According to r2SCAN+rVV10, Li4UO5 (space group No. 87) has a density of 5.86 g/cm³, an energy above competing phases of -33 meV/atom and a cohesive energy of 5.41 eV/atom.
According to DFT (PBEsol), Hf3Ge (space group No. 223) (remark: without LO-TO splitting) has a highest zone-center phonon of 219 cm⁻¹.
According to r2SCAN meta-GGA, Na3Cu3OTe2 (space group No. 157) has a formation energy of -0.6 eV per atom.
According to DFT (PBEsol), Fe3VO6 (space group No. 2) has a magnetic moment of 0.4 μB per atom.
At the DFT (PBEsol) level, InGaNSb (space group No. 160) (remark: doubtful) shows a mean Fermi velocity of 4.490 10⁵ m/s, a Drude plasma energy (along c) of 2.105 eV and a resistivity times mean free path, ρλ (along c) of 53.80 10⁻¹⁶ Ω m².
According to r2SCAN+rVV10, ReCu3Al2 (space group No. 129) has a formation energy of -0.2 eV per atom.
According to DFT (PBE), ErIr2Si (space group No. 166) has a density of 14.37 g/cm³ and a states at Fermi level of 0.48 per eV per atom.
According to r2SCAN meta-GGA, LaPt5Ge (space group No. 166) has a density of 15.62 g/cm³, a cohesive energy of 5.90 eV/atom and a states at Fermi level of 0.698 per eV per atom.
At the r2SCAN+U level, Cr2OsO6 (space group No. 136) shows a density of 7.11 g/cm³.
According to HSEsol, CsGeCl3 (space group Cmc21) has a computed least direct gap of 4.77 eV, a density of 3.04 g/cm³ and an energy above competing phases of 30 meV/atom. As measured, CsGeCl3 (hexagonal) has a density of 3.15 g/cm³ (298 K).
At the r2SCAN meta-GGA level, interstitial H in CaNd2Pd2 (space group P4/mbm) (remark: 4f moments left out) shows a binding energy of one added H atom of 0.79 eV, a volume that one added H atom takes up of 1.6 Å³ and a change of the cell's net moment with one H atom added of 0.00 μB.
At the PET-OMAD-S (machine-learned potential) level, ordered Ge0.125Si0.875 (space group No. 156) shows a volume of 20 Å³ per atom.
At the r2SCAN meta-GGA level, CaHfO3 (space group No. 161) shows a volume of 13 Å³ per atom.
According to PET-OMAD-S (machine-learned potential), CsCl-type ScPt has a longitudinal speed of sound in a polycrystal of 4.078 km/s, a transverse speed of sound in a polycrystal of 1.882 km/s and an elastic Debye temperature of 244.0 K. Experiment gives it a Debye temperature of 227 K (CsCl type, calorimetric, extrapolated to 0 K).
At the r2SCAN meta-GGA level, UFe2SiC (space group No. 63) (spin polarisation off) shows a volume of 13 Å³ per atom.
At the r2SCAN meta-GGA level, Rb2SrBr4 (space group C2) shows a magnetic moment of 0.0 μB per atom.